Calculated properties

- orthorhombic GaPt6Rh (Fmmm): r²SCAN energy above hull 45 meV/atom, cohesive energy 5.50 eV/atom, states at Fermi level 1.13 per eV per atom, unenhanced Sommerfeld coefficient 21.36 mJ/(mol K²), density 18.64 g/cm³, formation energy with spin-orbit coupling -0.197 eV/atom
- Cr2Pd6Au (Fmmm): r²SCAN energy above hull 19 meV/atom, cohesive energy 4.03 eV/atom, states at Fermi level 0.92 per eV per atom, unenhanced Sommerfeld coefficient 19.53 mJ/(mol K²), density 11.54 g/cm³, formation energy with spin-orbit coupling -0.145 eV/atom
- L21 InCu2Gd: r²SCAN energy above hull 41 meV/atom, cohesive energy 3.88 eV/atom, states at Fermi level 0.35 per eV per atom, unenhanced Sommerfeld coefficient 3.24 mJ/(mol K²), density 9.08 g/cm³
- monoclinic tantalum trisulfide (TaS3) (C2/m): r2SCAN+rVV10 energy above hull 0.0 meV/atom, cohesive energy 5.36 eV/atom, states at Fermi level 0.10 per eV per atom, unenhanced Sommerfeld coefficient 0.96 mJ/(mol K²), density 5.86 g/cm³, formation energy with spin-orbit coupling -0.957 eV/atom; vs observed: TaS3 (phase not stated): density = 5.959 g/cm³ (x-ray)
- orthorhombic AlTi4Hf (Cmmm): r²SCAN energy above hull 68 meV/atom, cohesive energy 4.92 eV/atom, states at Fermi level 1.19 per eV per atom, unenhanced Sommerfeld coefficient 16.86 mJ/(mol K²), density 6.20 g/cm³, formation energy with spin-orbit coupling -0.135 eV/atom
- orthorhombic Cr2NbP (Cmcm): r²SCAN energy above hull 162 meV/atom, cohesive energy 4.61 eV/atom, states at Fermi level 0.55 per eV per atom, unenhanced Sommerfeld coefficient 5.16 mJ/(mol K²), density 6.82 g/cm³
- Cr3Rh5 (Cmmm): r²SCAN energy above hull 7 meV/atom, cohesive energy 4.85 eV/atom, states at Fermi level 0.88 per eV per atom, unenhanced Sommerfeld coefficient 16.48 mJ/(mol K²), density 10.24 g/cm³
- orthorhombic In5Pd3Ba2 (Ibam): r²SCAN energy above hull 32 meV/atom, cohesive energy 3.47 eV/atom, states at Fermi level 0.56 per eV per atom, unenhanced Sommerfeld coefficient 13.2 mJ/(mol K²), density 7.45 g/cm³
- monoclinic UCr2Tl3Se6 (C2/m): r2SCAN+rVV10 energy above hull 19 meV/atom, cohesive energy 3.93 eV/atom, states at Fermi level 0.33 per eV per atom, unenhanced Sommerfeld coefficient 9.4 mJ/(mol K²), density 7.84 g/cm³, formation energy with spin-orbit coupling -0.834 eV/atom
- tetragonal Sn2InSr (P4/mmm): r²SCAN energy above hull 135 meV/atom, cohesive energy 3.02 eV/atom, states at Fermi level 0.45 per eV per atom, unenhanced Sommerfeld coefficient 4.28 mJ/(mol K²), density 6.18 g/cm³, formation energy with spin-orbit coupling -0.341 eV/atom
- Ni3Ga (I4/mmm): r²SCAN energy above hull 31 meV/atom, cohesive energy 4.45 eV/atom, states at Fermi level 1.34 per eV per atom, unenhanced Sommerfeld coefficient 12.68 mJ/(mol K²), density 9.21 g/cm³; vs observed: Ni3Ga (Cu3Au type, Pm-3m): Sommerfeld coefficient = 24 mJ/(mol K²)
- orthorhombic Ga2InBa (Pnma): r²SCAN energy above hull 32 meV/atom, cohesive energy 3.06 eV/atom, states at Fermi level 0.36 per eV per atom, unenhanced Sommerfeld coefficient 3.40 mJ/(mol K²), density 6.01 g/cm³
- monoclinic Al2Ag4La3 (C2/m): r²SCAN energy above hull 40 meV/atom, cohesive energy 3.74 eV/atom, states at Fermi level 0.82 per eV per atom, unenhanced Sommerfeld coefficient 17.37 mJ/(mol K²), density 6.80 g/cm³
- MoRhIr2 (Amm2): r²SCAN energy above hull 0.0 meV/atom, cohesive energy 6.67 eV/atom, states at Fermi level 0.63 per eV per atom, unenhanced Sommerfeld coefficient 5.92 mJ/(mol K²), density 16.99 g/cm³, formation energy with spin-orbit coupling -0.335 eV/atom
- tetragonal Sn2Ni2Y (I4/mmm): r²SCAN energy above hull 77 meV/atom, cohesive energy 4.43 eV/atom, states at Fermi level 0.63 per eV per atom, unenhanced Sommerfeld coefficient 7.45 mJ/(mol K²), density 7.54 g/cm³, formation energy with spin-orbit coupling -0.440 eV/atom
- hexagonal Ga4MgLi (P-6m2): r²SCAN energy above hull 0.0 meV/atom, cohesive energy 2.67 eV/atom, states at Fermi level 0.25 per eV per atom, unenhanced Sommerfeld coefficient 3.54 mJ/(mol K²), density 4.84 g/cm³